compound & symmetry & system & measured & method & remark & result \\
\hline
Co2InAg3Au4 & Amm2 & - & - & PBEsol+DMFT & not the ground state & largest persistent d-electron local moment in the paramagnet 1.781 μB; maximum equal-time d-shell moment 1.922 μB \\
NiTiO3 & P1 & - & NiTiO3 (R-3): density 5.08 g/cm³ & r2SCAN+U & - & energy above hull (E_hull) 18 meV per atom; mass per unit volume 5.07 g/cm3 \\
Mg3MoO6 & R-3 & (01-12) facet & - & r2SCAN meta-GGA & - & surface energy per unit area 1.1 J m-2 \\
MgZnSeTe & Cc & - & - & r2SCAN meta-GGA & - & mean bond length at the Zn site for 4-fold coordination 2.563 angstrom; mean bond length at the Mg site for 4-fold coordination 2.683 angstrom \\
NaInTiCl6 & P312 & - & - & r2SCAN+U+rVV10 & - & average Bader volume per Na atom 8.9 Å³; average Bader volume per In atom 28.9 Å³; average Bader volume per Ti atom 8.3 Å³; average Bader volume per Cl atom 32.2 Å³ \\
Cu4CdZnSn2S8 & P-42m & point defect Al_Zn & - & r2SCAN with HSE06 band edges & - & (+/0) charge transition level above the VBM 1.12 eV; (+/0) charge transition level below the CBM 0.01 eV \\
Co(VO)2(PO4)2 & P2_1/c & (010) facet, outermost layer O, subsurface V, from the bulk band edges & - & r2SCAN+U & - & CBM depth below vacuum 6.1 eV \\
HfZrO4 & Pm & 3 + 3 superlattice & - & HSE06 hybrid DFT & - & mass per unit volume 8.234 g/cm3; average nearest-neighbor distance ⟨dNN⟩ 2.070 angstrom; lattice parameter along the a axis 3.761 angstrom; lattice constant b 10.36 angstrom; unit-cell parameter c 5.182 angstrom; interaxial angle β in the conventional cell 90.08 degrees \\
Ca2YIrO6 & P2_1/c & (10-1) facet, outermost layer O, subsurface O, O and Ca & - & r2SCAN meta-GGA & - & site-projected magnetic moment of the outermost Ir atoms 0.73 μB \\
Ti3MnNi2Al3 & P-62m & - & - & r2SCAN + spin-orbit coupling & - & magnetic anisotropy constant K -0.15 MJ/m³; magnetocrystalline anisotropy (MCA) -0.029 meV per magnetic atom; net spin magnetization 0.06 T \\
ScTiO & P4/nmm & - & - & r2SCAN meta-GGA & - & magnetic moment 0.0 μ_B/atom \\
UCl3F & C2/m & - & - & r2SCAN+rVV10 & - & electron effective mass m* 9.00 m0 \\
LaPb3(110) (Pm-3m) grown on SiC(110) (F-43m) & - & - & - & r2SCAN+rVV10 & this method failed a lab check: work of separation & work of interfacial separation 1.72 J m-2 \\
Mg2TiRh4In & P4/mmm & - & - & r2SCAN meta-GGA & - & bulk modulus K 165 GPa \\
Sc5Ge3 & P63/mcm & - & - & r2SCAN meta-GGA & metallic, and in good metals electrons carry most of the heat & electronic thermal conductivity κe at 300 K estimated using the Wiedemann-Franz law 8.5 W/(m K); bulk/shear modulus ratio 1.25; longitudinal speed of sound 6.41 km/s; shear wave velocity 3.99 km/s; average sound velocity 4.40 km/s; Debye temp. 481 K; theoretical minimum κL 1.1 W/(m K) \\
Cu6Si & R-3m & - & - & r2SCAN meta-GGA & - & CIE L* 79; CIELAB red-green coordinate a* 2; CIE b* 5; chroma C* 6 \\